DFT results

r2SCAN meta-GGA predicts that intermetallic TaVRhIr (I-4m2, tetragonal) has a DOS(E_F) (with SOC) of 0.59 per eV per atom and a SOC-corrected cohesive energy of 6.53 eV per atom.